Pb2 S1 Se1 in R-3m, #166, temperature: 600, bands: hse06, doping: 20; r²SCAN's bands fitted to HSE06's (with spin-orbit coupling); band gap of the bands used, in HSE06 with spin-orbit coupling, negative for an overlap: 0.30 eV
Sc1 Si1 Te3 in R-3, #148, temperature: 900, bands: hse06, doping: 19; r²SCAN's bands fitted to HSE06's (with spin-orbit coupling); band gap of the bands used, in HSE06 with spin-orbit coupling, negative for an overlap: 1.05 eV